First-principles data

Calculations on Ni<sub>2</sub>MnSe<sub>6</sub> (C2/m) with r²SCAN+rVV10 yield a PDOS(E<sub>F</sub>) of nickel 3d orbitals per eV per atom of Ni of 0.24, a PDOS(E<sub>F</sub>) of manganese 3d orbitals per eV per atom of Mn of 0.21 and a PDOS(E<sub>F</sub>) of selenium 4p orbitals per eV per atom of Se of 0.31.
With r²SCAN, we obtain for Pd<sub>7</sub>Cu<sub>2</sub>Ag<sub>3</sub> (Fmmm) a PDOS(E<sub>F</sub>) of palladium 4d orbitals per eV per atom of Pd of 0.63, a PDOS(E<sub>F</sub>) of copper 3d orbitals per eV per atom of Cu of 0.14 and a PDOS(E<sub>F</sub>) of silver 4d orbitals per eV per atom of Ag of 0.066.
Calculations on YFe<sub>4</sub>B<sub>4</sub> (P4<sub>2</sub>/n) with r²SCAN yield a PDOS(E<sub>F</sub>) of yttrium 4d orbitals per eV per atom of Y of 0.28, a PDOS(E<sub>F</sub>) of iron 3d orbitals per eV per atom of Fe of 0.69 and a PDOS(E<sub>F</sub>) of boron 2p orbitals per eV per atom of B of 0.078.
Calculations on K<sub>2</sub>N<sub>3</sub> (Fdd2) with r²SCAN+rVV10 yield a PDOS(E<sub>F</sub>) of nitrogen 2p orbitals per eV per atom of N of 0.008.
Calculations on Ti<sub>2</sub>RhPt<sub>9</sub> (P4/mmm) with r²SCAN yield a PDOS(E<sub>F</sub>) of titanium 3d orbitals per eV per atom of Ti of 0.48, a PDOS(E<sub>F</sub>) of rhodium 4d orbitals per eV per atom of Rh of 2.23 and a PDOS(E<sub>F</sub>) of platinum 5d orbitals per eV per atom of Pt of 0.77.
With r²SCAN, we obtain for YScGe<sub>2</sub> (Pmc2<sub>1</sub>) a PDOS(E<sub>F</sub>) of yttrium 4d orbitals per eV per atom of Y of 0.56, a PDOS(E<sub>F</sub>) of scandium 3d orbitals per eV per atom of Sc of 0.73, a PDOS(E<sub>F</sub>) of germanium 4s orbitals per eV per atom of Ge of 0.011 and a PDOS(E<sub>F</sub>) of germanium 4p orbitals per eV per atom of Ge of 0.16.
Calculations on Tl3CrSb2Te6 (C2/m) with r²SCAN+rVV10 yield a PDOS(E<sub>F</sub>) of thallium 6s orbitals per eV per atom of Tl of 0.006, a PDOS(E<sub>F</sub>) of thallium 6p orbitals per eV per atom of Tl of 0.018, a PDOS(E<sub>F</sub>) of chromium 3d orbitals per eV per atom of Cr of 0.11, a PDOS(E<sub>F</sub>) of antimony 5s orbitals per eV per atom of Sb of 0.001, a PDOS(E<sub>F</sub>) of antimony 5p orbitals per eV per atom of Sb of 0.013 and a PDOS(E<sub>F</sub>) of tellurium 5s orbitals per eV per atom of Te of 0.004.
Calculations on Ag<sub>3</sub>Te (Pm-3m) with r²SCAN yield a PDOS(E<sub>F</sub>) of silver 4d orbitals per eV per atom of Ag of 0.029, a PDOS(E<sub>F</sub>) of tellurium 5s orbitals per eV per atom of Te of 0.040 and a PDOS(E<sub>F</sub>) of tellurium 5p orbitals per eV per atom of Te of 0.30.
Calculations on ScMg<sub>3</sub> (Fm-3m) with r²SCAN yield a PDOS(E<sub>F</sub>) of scandium 3d orbitals per eV per atom of Sc of 1.22.
With r²SCAN, we obtain for Pd<sub>2</sub>NiAl (I4/mmm) a PDOS(E<sub>F</sub>) of palladium 4d orbitals per eV per atom of Pd of 0.27, a PDOS(E<sub>F</sub>) of nickel 3d orbitals per eV per atom of Ni of 1.73 and a PDOS(E<sub>F</sub>) of aluminum 3p orbitals per eV per atom of Al of 0.26.
Calculations on SrCa<sub>2</sub>LaPd (P4/mmm) with r²SCAN yield a PDOS(E<sub>F</sub>) of strontium 4d orbitals per eV per atom of Sr of 0.63, a PDOS(E<sub>F</sub>) of calcium 3d orbitals per eV per atom of Ca of 0.31, a PDOS(E<sub>F</sub>) of lanthanum 5d orbitals per eV per atom of La of 0.84, a PDOS(E<sub>F</sub>) of lanthanum 4f orbitals per eV per atom of La of 0.085 and a PDOS(E<sub>F</sub>) of palladium 4d orbitals per eV per atom of Pd of 0.058.
With r²SCAN, we obtain for BaLa<sub>2</sub>FeN<sub>4</sub> (Cmcm) a PDOS(E<sub>F</sub>) of barium 5d orbitals per eV per atom of Ba of 0.035, a PDOS(E<sub>F</sub>) of lanthanum 5d orbitals per eV per atom of La of 0.023, a PDOS(E<sub>F</sub>) of lanthanum 4f orbitals per eV per atom of La of 0.014, a PDOS(E<sub>F</sub>) of iron 3d orbitals per eV per atom of Fe of 0.22 and a PDOS(E<sub>F</sub>) of nitrogen 2p orbitals per eV per atom of N of 0.071.
Calculations on Ca<sub>3</sub>YS<sub>4</sub> (Pmmm) with r²SCAN yield a PDOS(E<sub>F</sub>) of calcium 3d orbitals per eV per atom of Ca of 0.23, a PDOS(E<sub>F</sub>) of yttrium 4d orbitals per eV per atom of Y of 0.98 and a PDOS(E<sub>F</sub>) of sulfur 3p orbitals per eV per atom of S of 0.039.
With r²SCAN, we obtain for Cs<sub>7</sub>Au<sub>5</sub>H<sub>2</sub> (Immm) a PDOS(E<sub>F</sub>) of gold 5d orbitals per eV per atom of Au of 0.008 and a PDOS(E<sub>F</sub>) of hydrogen 1s orbitals per eV per atom of H of 0.029.
Calculations on Ca8Cr3N8 (C2/m) with r²SCAN yield a PDOS(E<sub>F</sub>) of calcium 3d orbitals per eV per atom of Ca of 0.18, a PDOS(E<sub>F</sub>) of chromium 3d orbitals per eV per atom of Cr of 0.81 and a PDOS(E<sub>F</sub>) of nitrogen 2p orbitals per eV per atom of N of 0.12.
With r²SCAN, we obtain for Sc<sub>2</sub>Zr<sub>3</sub>In<sub>3</sub> (Pmmm) a PDOS(E<sub>F</sub>) of scandium 3d orbitals per eV per atom of Sc of 0.93, a PDOS(E<sub>F</sub>) of zirconium 4d orbitals per eV per atom of Zr of 1.13, a PDOS(E<sub>F</sub>) of indium 5s orbitals per eV per atom of In of 0.017 and a PDOS(E<sub>F</sub>) of indium 5p orbitals per eV per atom of In of 0.30.
Calculations on Ta<sub>5</sub>AuS (F-43m) with r²SCAN yield a PDOS(E<sub>F</sub>) of tantalum 5d orbitals per eV per atom of Ta of 0.60, a PDOS(E<sub>F</sub>) of gold 5d orbitals per eV per atom of Au of 0.081 and a PDOS(E<sub>F</sub>) of sulfur 3p orbitals per eV per atom of S of 0.064.
Calculations on HfCuZn2 (F-43m) with r²SCAN yield a PDOS(E<sub>F</sub>) of hafnium 5d orbitals per eV per atom of Hf of 0.70, a PDOS(E<sub>F</sub>) of copper 3d orbitals per eV per atom of Cu of 0.091 and a PDOS(E<sub>F</sub>) of zinc 3d orbitals per eV per atom of Zn of 0.012.
With r²SCAN, we obtain for FeRh<sub>2</sub>Ir (I4/mmm) a PDOS(E<sub>F</sub>) of iron 3d orbitals per eV per atom of Fe of 0.46, a PDOS(E<sub>F</sub>) of rhodium 4d orbitals per eV per atom of Rh of 0.48 and a PDOS(E<sub>F</sub>) of iridium 5d orbitals per eV per atom of Ir of 0.53.
With r²SCAN, we obtain for AgIn3Ga (Cmce) a PDOS(E<sub>F</sub>) of silver 4d orbitals per eV per atom of Ag of 0.048, a PDOS(E<sub>F</sub>) of indium 5s orbitals per eV per atom of In of 0.12, a PDOS(E<sub>F</sub>) of indium 5p orbitals per eV per atom of In of 0.31, a PDOS(E<sub>F</sub>) of gallium 4s orbitals per eV per atom of Ga of 0.097 and a PDOS(E<sub>F</sub>) of gallium 4p orbitals per eV per atom of Ga of 0.32.
With r²SCAN, we obtain for Fe<sub>7</sub>Co (Im-3m) a PDOS(E<sub>F</sub>) of iron 3d orbitals per eV per atom of Fe of 0.71 and a PDOS(E<sub>F</sub>) of cobalt 3d orbitals per eV per atom of Co of 0.42.
With r²SCAN, we obtain for Ba<sub>2</sub>Pt<sub>6</sub>GaGe (R-3m) a PDOS(E<sub>F</sub>) of barium 5d orbitals per eV per atom of Ba of 0.30, a PDOS(E<sub>F</sub>) of platinum 5d orbitals per eV per atom of Pt of 0.41, a PDOS(E<sub>F</sub>) of gallium 4s orbitals per eV per atom of Ga of 0.021, a PDOS(E<sub>F</sub>) of gallium 4p orbitals per eV per atom of Ga of 0.30, a PDOS(E<sub>F</sub>) of germanium 4s orbitals per eV per atom of Ge of 0.027 and a PDOS(E<sub>F</sub>) of germanium 4p orbitals per eV per atom of Ge of 0.65.
Calculations on La<sub>5</sub>SnTe<sub>4</sub> (I4/m) with r²SCAN+rVV10 yield a PDOS(E<sub>F</sub>) of lanthanum 5d orbitals per eV per atom of La of 0.76, a PDOS(E<sub>F</sub>) of lanthanum 4f orbitals per eV per atom of La of 0.16, a PDOS(E<sub>F</sub>) of tin 5s orbitals per eV per atom of Sn of 0.005, a PDOS(E<sub>F</sub>) of tin 5p orbitals per eV per atom of Sn of 0.19, a PDOS(E<sub>F</sub>) of tellurium 5s orbitals per eV per atom of Te of 0.003 and a PDOS(E<sub>F</sub>) of tellurium 5p orbitals per eV per atom of Te of 0.065.
With r²SCAN, we obtain for Mn<sub>2</sub>Pd<sub>3</sub>Ga (Cmmm) a PDOS(E<sub>F</sub>) of manganese 3d orbitals per eV per atom of Mn of 0.26, a PDOS(E<sub>F</sub>) of palladium 4d orbitals per eV per atom of Pd of 0.19, a PDOS(E<sub>F</sub>) of gallium 4s orbitals per eV per atom of Ga of 0.054 and a PDOS(E<sub>F</sub>) of gallium 4p orbitals per eV per atom of Ga of 0.49.
With r²SCAN+rVV10, we obtain for Tl<sub>3</sub>AgU<sub>2</sub>S<sub>6</sub> (C2/m) a PDOS(E<sub>F</sub>) of thallium 6s orbitals per eV per atom of Tl of 0.001, a PDOS(E<sub>F</sub>) of thallium 6p orbitals per eV per atom of Tl of 0.010, a PDOS(E<sub>F</sub>) of silver 4d orbitals per eV per atom of Ag of 0.003, a PDOS(E<sub>F</sub>) of uranium 6d orbitals per eV per atom of U of 0.063, a PDOS(E<sub>F</sub>) of uranium 5f orbitals per eV per atom of U of 0.71 and a PDOS(E<sub>F</sub>) of sulfur 3p orbitals per eV per atom of S of 0.029.
With r²SCAN, we obtain for BaPdAgAu (R3m) a PDOS(E<sub>F</sub>) of barium 5d orbitals per eV per atom of Ba of 0.50, a PDOS(E<sub>F</sub>) of palladium 4d orbitals per eV per atom of Pd of 0.23, a PDOS(E<sub>F</sub>) of silver 4d orbitals per eV per atom of Ag of 0.077 and a PDOS(E<sub>F</sub>) of gold 5d orbitals per eV per atom of Au of 0.068.
With r²SCAN, we obtain for BaAg5 (F-43m) a PDOS(E<sub>F</sub>) of barium 5d orbitals per eV per atom of Ba of 1.76 and a PDOS(E<sub>F</sub>) of silver 4d orbitals per eV per atom of Ag of 0.062.
Calculations on Sc<sub>2</sub>Hf<sub>3</sub>Fe<sub>2</sub> (C2/m) with r²SCAN yield a PDOS(E<sub>F</sub>) of scandium 3d orbitals per eV per atom of Sc of 0.86, a PDOS(E<sub>F</sub>) of hafnium 5d orbitals per eV per atom of Hf of 0.71 and a PDOS(E<sub>F</sub>) of iron 3d orbitals per eV per atom of Fe of 0.40.
Calculations on Pd<sub>4</sub>Ag (Immm) with r²SCAN yield a PDOS(E<sub>F</sub>) of palladium 4d orbitals per eV per atom of Pd of 1.33 and a PDOS(E<sub>F</sub>) of silver 4d orbitals per eV per atom of Ag of 0.14.
With r²SCAN, we obtain for ordered LaNiSb<sub>0.5</sub>P<sub>0.5</sub> (P-6m2) a PDOS(E<sub>F</sub>) of lanthanum 5d orbitals per eV per atom of La of 0.76, a PDOS(E<sub>F</sub>) of lanthanum 4f orbitals per eV per atom of La of 0.048, a PDOS(E<sub>F</sub>) of nickel 3d orbitals per eV per atom of Ni of 0.25, a PDOS(E<sub>F</sub>) of antimony 5s orbitals per eV per atom of Sb of 0.005, a PDOS(E<sub>F</sub>) of antimony 5p orbitals per eV per atom of Sb of 0.20 and a PDOS(E<sub>F</sub>) of phosphorus 3p orbitals per eV per atom of P of 0.096.
Calculations on La<sub>2</sub>Ag<sub>3</sub>In<sub>4</sub>Al (P-4m2) with r²SCAN yield a PDOS(E<sub>F</sub>) of lanthanum 5d orbitals per eV per atom of La of 0.89, a PDOS(E<sub>F</sub>) of lanthanum 4f orbitals per eV per atom of La of 0.097, a PDOS(E<sub>F</sub>) of silver 4d orbitals per eV per atom of Ag of 0.066, a PDOS(E<sub>F</sub>) of indium 5s orbitals per eV per atom of In of 0.032, a PDOS(E<sub>F</sub>) of indium 5p orbitals per eV per atom of In of 0.40 and a PDOS(E<sub>F</sub>) of aluminum 3p orbitals per eV per atom of Al of 0.18.
With r²SCAN, we obtain for Pd2Au3Ga2 (C2/m) a PDOS(E<sub>F</sub>) of palladium 4d orbitals per eV per atom of Pd of 0.21, a PDOS(E<sub>F</sub>) of gold 5d orbitals per eV per atom of Au of 0.096, a PDOS(E<sub>F</sub>) of gallium 4s orbitals per eV per atom of Ga of 0.11 and a PDOS(E<sub>F</sub>) of gallium 4p orbitals per eV per atom of Ga of 0.29.